First-principles data

Within PET-OMat-S (machine-learned potential), CaO2 in Immm is found to have a unit cell volume of 78.74 Å³ and a number of formula units Z of 2. Within DFT (r2SCAN), Cs3TlS2O8 in Pmn21 is found to have a unit cell volume (Z = 2) of 554.4 Å³. Within DFT-PBEsol, SmLiSe2 in R-3m is found to have a unit cell volume (hexagonal axes) of 277.6 Å³, a number of atoms in the cell of 12 and a volume per atom of 23.13 Å³. Sc2Ni2Ga in Cmmm was studied in DFT (r2SCAN), where its unit cell volume equals 160.3 Å³ and its number of formula units Z equals 2. Within DFT-PBEsol, Sn4AgPd15 in P4/mmm is found to have a unit cell volume (20 atoms) of 311.3 Å³ and a volume per atom of 15.57 Å³. Within r²SCAN+U, NiVO5P in C2/m is found to have a unit cell volume (32 atoms) of 349.4 Å³ and a volume per atom of 10.92 Å³. Within r²SCAN+rVV10, Ba2MgHgP2F2 in P-4m2 is found to have a unit cell volume of 174.5 Å³ and a number of formula units Z of 1. Within DFT (r2SCAN), VTaNb2O8 in Cmm2 (remark: not the ground state; doubtful) is found to have a unit cell volume (Z = 2) of 277.1 Å³ and a volume per atom of 11.54 Å³. Li5LuF8 in I-4m2 was studied in hybrid DFT (HSE06), where its unit cell volume (Z = 2) equals 276.2 Å³ and its volume per atom equals 9.864 Å³. Pb5GeO8 in P-1 was studied in rev-vdW-DF2, where its unit cell volume (14 atoms) equals 229.1 Å³. LiNaH6Si4O12 in Cc was studied in MACE-MPA-0 (machine-learned potential), where its unit cell volume equals 1052 Å³ and its number of formula units Z equals 4. In2V4NbSc in P4/mmm was studied in DFT (r2SCAN), where its unit cell volume (Z = 1) equals 142.9 Å³.